Within PBEsol, Zn3Mg2Se3Te2 (#8) is found to have a G_VRH of 19.63 GPa, an E_VRH of 52.17 GPa, a νH of 0.329, a polycrystalline P-wave velocity of 4.057 km s⁻¹, a polycrystalline shear wave velocity of 2.048 km s⁻¹ and an elastic Debye temperature θD of 230.3 K. Within PET-OMat-S (machine-learned potential), Sn5SiC6 (Cm) is found to have a G_VRH of 66.93 GPa, an E_VRH of 166.8 GPa, a highest Gamma-point phonon wavenumber of the calculated cell of 1009 cm⁻¹, a mixing energy relative to SiC and SnC in the Imm2 structure of 71.15 meV per atom, a νH of 0.246 and a polycrystalline P-wave velocity of 5.693 km s⁻¹. Ag3PSe4 (#31) was studied in r2SCAN, where its G_VRH equals 12.64 GPa, its E_VRH equals 34.48 GPa, its νH equals 0.364, its polycrystalline P-wave velocity equals 3.219 km s⁻¹ and its polycrystalline shear wave velocity equals 1.487 km s⁻¹. Within PBEsol, Ag3TeO3F3 (R3) is found to have a G_VRH of 7.61 GPa, an E_VRH of 21.67 GPa, an elastic tensor component C11 of 99.83 GPa, an elastic tensor component C12 of 88.61 GPa, an elastic tensor component C13 of 39.78 GPa and an elastic tensor component C33 of 33.04 GPa. Within MACE-MPA-0 (machine-learned potential), Ru2Ni2CaBaGe4 (#21) is found to have a G_VRH of 33.82 GPa, an E_VRH of 86.62 GPa, a highest Gamma-point phonon wavenumber of the calculated cell of 234.8 cm⁻¹, a mixing energy relative to CaNiRuGe2 and BaNiRuGe2 in the I-4m2 structure of 39.94 meV per atom, a νH of 0.281 and a polycrystalline P-wave velocity of 4.035 km s⁻¹. gallium tantalate (#12) was studied in PET-OMAD-S (machine-learned potential), where its G_VRH equals 64.05 GPa, its E_VRH equals 172.1 GPa, its νH equals 0.343, its polycrystalline P-wave velocity equals 6.203 km s⁻¹, its polycrystalline shear wave velocity equals 3.030 km s⁻¹ and its elastic Debye temperature θD equals 436.8 K. CuCo2Nb3 (#123) was studied in MACE-MPA-0 (machine-learned potential), where its G_VRH equals 44.91 GPa, its E_VRH equals 123.4 GPa, its elastic tensor component C11 equals 218.6 GPa, its elastic tensor component C12 equals 131.0 GPa, its elastic tensor component C13 equals 140.1 GPa and its elastic tensor component C33 equals 208.1 GPa. Rh2TaB4 (#71) (in the TaCo2B4 lattice) was studied in SevenNet-0 (machine-learned potential), where its G_VRH equals 78.63 GPa, its E_VRH equals 223.4 GPa, its νH equals 0.421, its polycrystalline P-wave velocity equals 6.973 km s⁻¹, its polycrystalline shear wave velocity equals 2.579 km s⁻¹ and its elastic Debye temperature θD equals 425.0 K.